DFT results

[WC] intermetallic NaSrHgBi [#216]: conventional cell volume (Z = 4) = 474.5 Å³
[r2SCAN+rVV10] rubidium actinium bismuth sulfide Rb₃Ac₂BiS₆ [#12]: conventional cell volume (24 atoms) = 745.9 Å³
[DFT-HSE06] Pb₂Mn₂S₃Te [#6] (remark: not the ground state): conventional cell volume = 232.7 Å³, number of atoms in the cell = 8
[DFT-r2SCAN] Lu₂Al₂S₂F₇ [#139]: conventional cell volume (Z = 2) = 385.6 Å³
[PET-OMAD-S (machine-learned potential)] intermetallic CaAuAgIn [#216]: conventional cell volume = 328.3 Å³, number of atoms in the cell = 16
[DFT-r2SCAN] intermetallic CaCdZn [#194]: conventional cell volume (6 atoms) = 141.8 Å³
[DFT-r2SCAN] rubidium sodium cobalt hydride Rb₂NaCoH₆ [#164]: conventional cell volume = 164.8 Å³, number of formula units Z = 1
[MACE-MPA-0 (machine-learned potential)] Sr6GaN5 [P63/mcm]: conventional cell volume (Z = 2) = 510.4 Å³